Task: estimate the r2SCAN result for Li5RhZn2 (space group R-3m).
Answer: cell volume (hexagonal axes) 363.1 Å³, number of atoms in the cell 24 and volume per atom 15.13 Å³

Task: estimate the optB88-vdW result for half-Heusler TiCoSb (space group F-43m).
Answer: volume of the unit cell 206.6 Å³ and number of atoms in the cell 12

Q: What does r2SCAN+U give for Ca7Fe2O10 (space group P-1)?
A: The cell volume V (19 atoms) is 263.1 Å³.

Q: What does SevenNet-0+D3(BJ) (machine-learned potential) give for Cd2HgF6 (space group C2/c)?
A: The conventional cell volume (36 atoms) is 497.5 Å³.

Q: What does r2SCAN give for BaSr3Ag4Sb4 (space group C2/m)?
A: The cell volume is 706.2 Å³ and the number of formula units Z is 2.

Task: estimate the r2SCAN result for BaNiPF (space group P4/nmm).
Answer: conventional cell volume (8 atoms) 149.8 Å³ and volume per atom 18.73 Å³

Task: estimate the r2SCAN result for Be3B2O6 (space group P31m).
Answer: unit cell volume (Z = 1) 79.09 Å³

Q: What does LDA give for AmP (space group Fm-3m)?
A: The unit-cell volume is 173.2 Å³, the number of atoms in the cell is 8 and the volume per atom is 21.65 Å³.

Q: What does r2SCAN+U give for FeO (space group Fddd)?
A: The unit cell volume is 494.4 Å³ and the number of formula units Z is 16.

Task: estimate the rigid-ion Morse (force field) result for MgGeO3 ilmenite.
Answer: cell volume (hexagonal axes, 30 atoms) 297.8 Å³

Q: What does r2SCAN+rVV10 give for Si2Te (space group Cmcm)?
A: The cell volume V is 310.4 Å³ and the number of atoms in the cell is 12.

Task: estimate the r2SCAN result for LaCuGe (space group I41md).
Answer: unit-cell volume (12 atoms) 264.2 Å³ and volume per atom 22.02 Å³